DFT results

formula & theory & remark & result \\
\hline
Pb(001) on WSi2(110) (molybdenum disilicide structure) & r²SCAN+rVV10 & - & work of separation 1.49 J/m²; interfacial work of adhesion (bounded above by 2γ of the metal) 0.93 J/m²; angle of contact 0 deg; interface distance d_int 2.55 Å \\
monoclinic Y₂SiO₅(101̄)/rhombohedral RbHoS₂(0001) & r²SCAN+rVV10 & - & work of separation 0.475 J/m²; shortest distance across the interface 2.64 Å; dipole-induced potential shift at the interface 3.35 eV \\
cubic CaO(100)/orthorhombic ScAlN₂(010) [wurtzite (10-10)] & r²SCAN+rVV10 & - & work of separation 1.35 J/m²; shortest distance across the interface 2.19 Å; dipole-induced potential shift at the interface -0.929 eV \\
trigonal NiTe₂(0001)/cubic Cu(111), coincidence cell 2 & r²SCAN+rVV10 & - & work of separation 1.63 J/m²; shortest distance across the interface 2.52 Å; ΔΦ (film relative to the substrate) -0.222 eV \\
R-3c Ni3C(11-23) on Cmcm CaAg(010) & r²SCAN+rVV10 & - & work of separation 2.50 J/m²; shortest distance across the interface 2.20 Å; ΔΦ (film relative to the substrate) 2.59 eV \\
cubic LiF(100)/cubic CaS(100), coincidence cell 2 & r²SCAN+rVV10 & - & work of separation 0.382 J/m²; shortest distance across the interface 2.49 Å; dipole-induced potential shift at the interface -0.698 eV \\
cubic Al(111)/tetragonal Nb₃Si₂(100), coincidence cell 4 & r²SCAN+rVV10 & - & work of separation 3.23 J/m²; shortest distance across the interface 2.46 Å; ΔΦ (film relative to the substrate) 0.734 eV \\
monoclinic ZrTe₃(001)/cubic Cu(100) & r²SCAN+rVV10 & - & work of separation 1.29 J/m²; shortest distance across the interface 2.56 Å; ΔΦ (film relative to the substrate) 0.31 eV \\
Fm-3m LaSe(100) on I-42d MgGeAs2(001) & r²SCAN+rVV10 & this method failed a lab check: work of separation & work of separation 1.44 J/m² \\
cubic HfIr₃(100)/tetragonal Hg₂GeSe₄(001) & r²SCAN+rVV10 & this method failed a lab check: work of separation & work of separation 3.03 J/m² \\
monoclinic Cu₂GeS₃(010)/cubic BaZrO₃(110), coincidence cell 2 & r²SCAN+rVV10 & - & work of separation 1.04 J/m²; shortest distance across the interface 1.75 Å; dipole-induced potential shift at the interface 0.550 eV \\
cubic CdTe(111)B/hexagonal LaBr₃(101̄0) & r²SCAN+rVV10 & - & work of separation 0.311 J/m²; shortest distance across the interface 2.97 Å; dipole-induced potential shift at the interface -0.0294 eV \\
hexagonal Nb₄AlC₃(0001)/hexagonal Zr₃Al₃C₅(0001) & r²SCAN+rVV10 & - & work of separation 3.16 J/m²; shortest distance across the interface 2.67 Å; ΔΦ (film relative to the substrate) 1.80 eV \\
Cu(001) bonded to Sr-ended SrVO₃(001) & r²SCAN+rVV10 & - & work of separation 0.97 J/m²; interfacial work of adhesion (bounded above by 2γ of the metal) 0.97 J/m²; angle of contact 121 deg \\
R-3m CuAlO2(01-12) on F-43m SiGe(110) & r²SCAN+rVV10 & - & work of separation 0.779 J/m²; shortest distance across the interface 1.78 Å; dipole-induced potential shift at the interface -0.549 eV \\
Fm-3m ErAs(100) on R-3m CaCN2(01-12) & r²SCAN+rVV10 & this method failed a lab check: work of separation & work of separation 0.68 J/m² \\